With HSE06 hybrid DFT, we obtain for Sr2BiCrO6 (C2/m) a high-frequency relative permittivity of 4.74, a refractive index (RI) of 2.18, a refractive index anisotropy (Δn) of 0.031, a normal-incidence reflectance below the band gap of 0.137 and a high-frequency polarizability α∞ of 17.3 Å³ per formula unit.
Calculations on BaMgVF6 (P-31c) with r2SCAN+U yield an incompressibility of 66 GPa.
Calculations on AgS (P63/mmc) with r2SCAN meta-GGA yield an interband part of Im ε(ω) at a photon energy of 0.5 eV of 12, an interband part of Im ε(ω) at a photon energy of 0.75 eV of 3.3, an interband part of Im ε(ω) at a photon energy of 1 eV of 0.97, an interband part of Im ε(ω) at a photon energy of 1.25 eV of 0.33, an interband part of Im ε(ω) at a photon energy of 1.5 eV of 0.63 and an interband part of Im ε(ω) at a photon energy of 2 eV of 3.7.
With r2SCAN + spin-orbit coupling, we obtain for Ag2ZnIn2S5 (Cm) (remark: The undoped crystal's own electrons and holes change the coefficient by 10 μV/K or more up to 10¹⁸ per cm³ at 600 K and up to 10¹⁹ at 900 K, and the second set's often at heavier doping and lower temperature too. Those values, of which some even have their sign reversed, hang on the gap, and on giving electrons and holes the same relaxation time. r2SCAN usually makes a gap too narrow. HSE06 gives these bands a gap of 1.25 eV) an undoped conductivity σ divided by scattering time τ at 600 K of 0.015 ×10¹⁸ per Ω m s and an undoped conductivity σ divided by scattering time τ at 900 K of 0.16 ×10¹⁸ per Ω m s.
With r2SCAN meta-GGA, we obtain for ZnSc2O2 (I4/mmm) a mean atomic volume of 15 Å^3/atom.
Calculations on ordered Cs0.5Rb0.5SnBr3 (R32) with r2SCAN+D3(BJ)-ATM yield a calculated band gap Eg of 1.0 eV.
With r2SCAN meta-GGA, we obtain for NiAuBi3 (C2/m) an interband part of Im ε(ω) at a photon energy of 0.5 eV of 67, an interband part of Im ε(ω) at a photon energy of 0.75 eV of 52, an interband part of Im ε(ω) at a photon energy of 1 eV of 42, an interband part of Im ε(ω) at a photon energy of 1.25 eV of 35, an interband part of Im ε(ω) at a photon energy of 1.5 eV of 35 and an interband part of Im ε(ω) at a photon energy of 2 eV of 29.
Calculations on Zr2TiSe6 (C2/m) with r2SCAN+rVV10 yield an exfoliation energy normalised by in-plane area of 19.7 meV Å⁻², an exfoliation energy of 78 meV per atom, an exfoliation energy from a more stable stacking of 19.9 meV Å⁻² and a depth of the monolayer valence band maximum below the vacuum level of 5.75 eV.